* intermetallic ScRhPd2 (P4/mmm, no. 123): PBEsol+DMFT electronic heat capacity coefficient 12.272 mJ/(mol K²)
* nickel germanide (Ni3Ge2) (Cmcm, no. 63): r2SCAN convex hull distance ΔE_hull 44 meV per atom, cohesive energy 4.57 eV atom⁻¹, total DOS at the Fermi energy 0.39 per eV per atom, bare linear specific-heat coefficient γb 4.65 mJ/(mol K²), crystal density 8.35 g cm⁻³